Simulation summary

Ti5Ga11 in P4mm by r2SCAN meta-GGA → per-atom electron population of the occupied Ti(3d) states 3.1, Ti 3d-band center vs. EF (occupied states) -1.81 eV, per-atom electron population of the occupied Ga(4s) states 1.0, Ga 4s-band center vs. EF (occupied states) -6.86 eV, per-atom electron population of the occupied Ga(4p) states 2.2, Ga 4p-band center vs. EF (occupied states) -4.15 eV